Be3Mn in Pm-3m was studied in DFT-LDA, where its volume equals 8 Å³/atom.